Computed values

La2Pt3AgGe4 (P-4m2) by r2SCAN meta-GGA → average La Bader charge 1.64 e, average Pt Bader charge -1.19 e, average Ag Bader charge -0.26 e, average Ge Bader charge 0.14 e
Sr3Pd3Zn (Cmcm) by r2SCAN meta-GGA → average Sr Bader charge 1.28 e, average Pd Bader charge -1.24 e, average Zn Bader charge -0.13 e
CaYTeSe (R3m) by r2SCAN+rVV10 → average Ca Bader charge 1.41 e, average Y Bader charge 1.72 e, average Te Bader charge -1.50 e, average Se Bader charge -1.63 e
trigonal silver fulminate (AgCNO) by r2SCAN meta-GGA → average Ag Bader charge 0.59 e, average C Bader charge 0.62 e, average O Bader charge -0.53 e, average N Bader charge -0.68 e